Compound  Symmetry  Functional  Result
TiAu4  I4/m  EAM (force field)  unit cell volume 174.1 Å³; number of formula units Z 2
zirconium copper arsenide ZrCu2As2  Pnma, orthorhombic  r2SCAN+rVV10  cell volume 330.8 Å³; number of atoms in the cell 20
sodium lithium zirconium oxide Na2Li2ZrO4  C2/m, monoclinic  DFT-r2SCAN  cell volume (18 atoms) 216.7 Å³
Cd6BeS3Te4  R3m  DFT-PBEsol  volume of the unit cell (hexagonal axes) 1186 Å³; number of formula units Z 3
lithium zirconium telluride LiZr3Te6  P-3m1, trigonal  optB86b-vdW  unit cell volume (10 atoms) 277.5 Å³; volume per atom 27.75 Å³
La12Co5Al  C2/m  DFT-r2SCAN  cell volume V 1002 Å³; number of formula units Z 2
CsNaSb  I4/mmm  r2SCAN+rVV10  unit cell volume 492.5 Å³; number of formula units Z 4
Ni-Au-Cu compound Ni2AuCu3  P4/mmm, tetragonal  DFT-r2SCAN  unit cell volume (6 atoms) 72.46 Å³
Ba4PTe2I  I4/mmm, tetragonal  PET-OMAD-S (machine-learned potential)  volume of the unit cell (Z = 2) 648.9 Å³
β-InSe  P63/mmc  r2SCAN+rVV10  conventional cell volume 236.6 Å³; number of atoms in the cell 8
holmium ruthenium silicide HoRu2Si2  I4/mmm, tetragonal  DFT-r2SCAN  volume of the conventional unit cell 164.1 Å³; number of atoms in the cell 10
Hf-Rh-Ga compound HfRhGa2  Cmcm, orthorhombic  DFT-r2SCAN  unit cell volume (Z = 4) 258.7 Å³; volume per atom 16.17 Å³
cubic Laves phase CaAl2  -  DFT-PBE  unit cell volume (24 atoms) 514.5 Å³
dichromium pentoxide (Cr2O5)  Pmmn, orthorhombic  r2SCAN+U  unit cell volume 185.2 Å³; number of formula units Z 2; volume per atom 13.23 Å³
Ti-Cu-Zn compound Ti2CuZn3  R-3m, rhombohedral  DFT-HSE06  unit cell volume (hexagonal axes, Z = 3) 265.9 Å³
hafnium vanadium indium nitride HfVInN  P-3m1, trigonal  MACE-MPA-0 (machine-learned potential)  unit cell volume (Z = 2) 121.4 Å³
AgIn4I5  R-3m  DFT-PBEsol  unit cell volume (hexagonal axes) 1086 Å³; number of formula units Z 3; volume per atom 36.19 Å³
CsZn4N2As  P4/mmm, tetragonal  PET-OMat-S (machine-learned potential)  unit cell volume 144.4 Å³; number of atoms in the cell 8; volume per atom 18.05 Å³
Na3TbAc2S6  C2/m  r2SCAN+rVV10  cell volume V 613.2 Å³; number of atoms in the cell 24; volume per atom 25.55 Å³
Ba2ZnSeO6  Fm-3m  DFT-PBEsol  cell volume V (Z = 4) 501.1 Å³
zinc iridium telluride ZnIr2Te4  Fd-3m, cubic  r2SCAN+rVV10  unit cell volume (56 atoms) 1402 Å³
potassium manganese chromium selenide KMnCrSe3  P21/m, monoclinic  DFT-r2SCAN  unit cell volume (Z = 2) 295.9 Å³
gallium boride Ga6B  P-1, triclinic  DFT-r2SCAN  volume of the conventional unit cell 1104 Å³; number of atoms in the cell 63
ZnGaSnSb3  Imm2  PET-OMAD-S (machine-learned potential)  volume of the unit cell 362.1 Å³; number of formula units Z 2